Computed values

Formula	Symmetry	System	Method	Remark	Result
Co3Sn2S2	R-3m, no. 166	-	DFT-r2SCAN	-	cohesive energy per atom 4.09 eV per atom
InAlSb2	R3m	+1% biaxial strain in the (0001) plane	rev-vdW-DF2	without LO-TO splitting	ω_max(Γ) 295 cm-1